Calculated properties

crystal  space group  method  result
Ca2NiCuP2  P-6m2  DFT (r2SCAN)  modulus of rigidity (G) 51.6 GPa; Young's modulus E 129 GPa; Poisson's ratio 0.25; mass density 4.05 g/cm^3; K 83.7 GPa; universal anisotropy 0.30
Mg5IrAg  P4/mmm  DFT (r2SCAN)  modulus of rigidity (G) 30.5 GPa; Young's modulus E 79.1 GPa; Poisson's ratio 0.30; mass density 5.11 g/cm^3; K 64.8 GPa; universal anisotropy 0.73
V2RuPt  C2/m  DFT (r2SCAN)  modulus of rigidity (G) 105 GPa; Young's modulus E 275 GPa; Poisson's ratio 0.31; mass density 12 g/cm^3; K 240 GPa; universal anisotropy 0.35
Ca3Rh2Ge4  C2/m  DFT (r2SCAN)  modulus of rigidity (G) 37.9 GPa; Young's modulus E 97.0 GPa; Poisson's ratio 0.28; mass density 5.51 g/cm^3; K 72.5 GPa; universal anisotropy 0.90
C10H6Ag2N10O6  C2/c  r2SCAN+rVV10  modulus of rigidity (G) 7.7 GPa; Young's modulus E 21.1 GPa; Poisson's ratio 0.37; mass density 2.59 g/cm^3; K 25.7 GPa; universal anisotropy 3.0
BaCu4As2  Cmmm  DFT (r2SCAN)  modulus of rigidity (G) 27.0 GPa; Young's modulus E 71.6 GPa; Poisson's ratio 0.33; mass density 6.95 g/cm^3; K 68.8 GPa; universal anisotropy 1.7
La2Ni2In3  C2/m  DFT (r2SCAN)  modulus of rigidity (G) 26.7 GPa; Young's modulus E 71.5 GPa; Poisson's ratio 0.34; mass density 7.78 g/cm^3; K 73.5 GPa; universal anisotropy 0.81
CaLaAuGe  F-43m  DFT (r2SCAN)  modulus of rigidity (G) 28.5 GPa; Young's modulus E 74.2 GPa; Poisson's ratio 0.30; mass density 7.33 g/cm^3; K 62.3 GPa; universal anisotropy 0.20
LiSn(NH2)3  P21/c  r2SCAN+rVV10  modulus of rigidity (G) 6.2 GPa; Young's modulus E 16.2 GPa; Poisson's ratio 0.30; mass density 2.49 g/cm^3; K 12.5 GPa; universal anisotropy 2.0
V7Co  I4/mmm  DFT (r2SCAN)  modulus of rigidity (G) 61.3 GPa; Young's modulus E 164 GPa; Poisson's ratio 0.33; mass density 6.76 g/cm^3; universal anisotropy 0.54
Sr2Ca3P4  P21/c  DFT (r2SCAN)  modulus of rigidity (G) 34.4 GPa; Young's modulus E 84.5 GPa; Poisson's ratio 0.23; mass density 3.10 g/cm^3; K 50.9 GPa; universal anisotropy 0.24
Hf3Zr3RhSb2  P-62m  DFT (r2SCAN)  modulus of rigidity (G) 72.5 GPa; Young's modulus E 183 GPa; Poisson's ratio 0.26; mass density 9.96 g/cm^3; K 129 GPa; universal anisotropy 0.14
C4H8CdCl2N8  P21/c  r2SCAN+rVV10  modulus of rigidity (G) 9.8 GPa; Young's modulus E 25.3 GPa; Poisson's ratio 0.30; mass density 2.25 g/cm^3; K 17.6 GPa; universal anisotropy 2.9
MgSnS2  Pnma  DFT (r2SCAN)  modulus of rigidity (G) 19 GPa; Young's modulus E 48 GPa
PrMo2Si2C  P4/mmm  DFT (r2SCAN)  modulus of rigidity (G) 103 GPa; Young's modulus E 259 GPa
Y2Ni3Rh  R-3m  DFT (r2SCAN)  modulus of rigidity (G) 47 GPa; Young's modulus E 125 GPa
Bi2(SeO4)(TeO3)2  C2/c  r2SCAN+rVV10  modulus of rigidity (G) 23 GPa; Young's modulus E 59 GPa
Ta2FeIr9  P4/mmm  DFT (r2SCAN)  modulus of rigidity (G) 199 GPa; Young's modulus E 498 GPa; Poisson's ratio 0.25; mass density 20.5 g/cm^3; K 333 GPa; universal anisotropy 0.39
C8H22MnSi2  P-1  r2SCAN+rVV10  modulus of rigidity (G) 6.6 GPa; Young's modulus E 16.6 GPa; Poisson's ratio 0.26; mass density 1.33 g/cm^3; K 11.2 GPa; universal anisotropy 0.91
Tm3Sb  P42/n  r2SCAN+rVV10  modulus of rigidity (G) 35.5 GPa; Young's modulus E 90.3 GPa; Poisson's ratio 0.27; mass density 9.41 g/cm^3; K 66.0 GPa; universal anisotropy 0.19
C6H16MgO8  P21/c  r2SCAN+rVV10  modulus of rigidity (G) 8.2 GPa; Young's modulus E 22.5 GPa; Poisson's ratio 0.36; mass density 1.54 g/cm^3; K 22.7 GPa; universal anisotropy 5.7
Ti4CN3  Pm-3m  DFT (r2SCAN)  modulus of rigidity (G) 211 GPa; Young's modulus E 509 GPa; Poisson's ratio 0.21; mass density 5.30 g/cm^3; K 290 GPa; universal anisotropy 0.04
wurtzite-derived MgGeN2  -  DFT (PBEsol)  modulus of rigidity (G) 84 GPa; Young's modulus E 213 GPa
Ca3Ag2Zn  P4/mmm  DFT (r2SCAN)  modulus of rigidity (G) 16.6 GPa; Young's modulus E 43.7 GPa; Poisson's ratio 0.31; mass density 4.48 g/cm^3; K 39.1 GPa; universal anisotropy 0.18
K3Na2SnAs3  Cmce  r2SCAN+rVV10  modulus of rigidity (G) 13.6 GPa; Young's modulus E 34.2 GPa; Poisson's ratio 0.26; mass density 3.22 g/cm^3; K 23.4 GPa; universal anisotropy 0.42
La4PtZn3  P4/mmm  DFT (r2SCAN)  modulus of rigidity (G) 21.0 GPa; Young's modulus E 56.1 GPa; Poisson's ratio 0.34; mass density 7.57 g/cm^3; K 57.0 GPa; universal anisotropy 0.20
ordered Ge0.5Si0.5O2  Cmmm  DFT (r2SCAN)  modulus of rigidity (G) 183 GPa; Young's modulus E 452 GPa
ZnHf6N3  P21/m  DFT (r2SCAN)  modulus of rigidity (G) 94 GPa; Young's modulus E 237 GPa
double perovskite Nd2NiMnO6  -  r2SCAN+U  modulus of rigidity (G) 85.0 GPa; Young's modulus E 220 GPa; Poisson's ratio 0.29; mass density 7.23 g/cm^3; K 174 GPa; universal anisotropy 0.30
SrAs2O6  P63/mcm  DFT (r2SCAN)  modulus of rigidity (G) 62.5 GPa; Young's modulus E 161 GPa; Poisson's ratio 0.29; mass density 4.94 g/cm^3; K 117 GPa; universal anisotropy 0.82
Ti2TaMo3  Cmmm  DFT (r2SCAN)  modulus of rigidity (G) 30.1 GPa; Young's modulus E 85.9 GPa; Poisson's ratio 0.43; mass density 9.74 g/cm^3; K 196 GPa; universal anisotropy 1.2
Zr2NbSn  P4/mmm  DFT (r2SCAN)  modulus of rigidity (G) 47.9 GPa; Young's modulus E 127 GPa; Poisson's ratio 0.32; mass density 7.72 g/cm^3; K 119 GPa; universal anisotropy 0.74